Calculated properties

Calculations on Sc2RuGa (P4/mmm) with r2SCAN meta-GGA yield a mean Bader atomic volume of scandium of 10.8 Å^3, a mean Bader atomic volume of ruthenium of 25.5 Å^3 and a mean Bader atomic volume of gallium of 22.3 Å^3.
With r²SCAN+rVV10, we obtain for Na$_3$Pu$_2$Te$_6$Y (C2/m) a volume per atom of 32.0 A^3/atom.
With r2SCAN meta-GGA, we obtain for O$_7$S$_3$Si$_2$Tb$_4$ (I4$_1$/amd) a V$_{zz}$ at the Si nucleus of 2.69 ×10²¹ V/m² and a Si quadrupolar asymmetry parameter η$_Q$ of 0.99.
Calculations on AcIn$_2$Mg$_2$ (I4/mmm) with r2SCAN meta-GGA yield a spectral reflectance R(λ) at 450 nm of 52 %, a spectral reflectance R(λ) at 550 nm of 55 %, a spectral reflectance R(λ) at 633 nm of 57 % and a spectral reflectance R(λ) at 650 nm of 58 %.
Calculations on nitrogen incorporated on the tellurium sublattice (NTe) in Ge$_2$SeTe (R3m) (growth conditions giving the lowest defect formation energy) with r²SCAN+rVV10 with HSE06 band edges yield a formation energy (charge 0, Fermi level at VBM) of 2.17 eV and a formation energy (charge -1, Fermi level at VBM) of 2.18 eV.
With a photodiode's simulation (drift-diffusion, with HSE06's gap and AMSET on r²SCAN's bands), we obtain for PSbSnZn (Cc) a photodetector bandwidth of 8.55 GHz, a bandwidth × quantum efficiency of 8.55 GHz, a saturation current density J$_{sat}$ of 1430.5 A/cm² and a quantum efficiency η at λ = 355 nm of 100 %.
Calculations on Al$_6$CuLa$_2$Zn (P4mm) with PET-OMat-S (machine-learned potential) yield a volume per atom of 20.1 A^3/atom.
With r²SCAN+U, we obtain for Mn$_3$O$_{14}$P$_2$Pb$_3$Te (P321) (remark: without LO-TO splitting) a highest Γ-point phonon frequency of 1059 1/cm.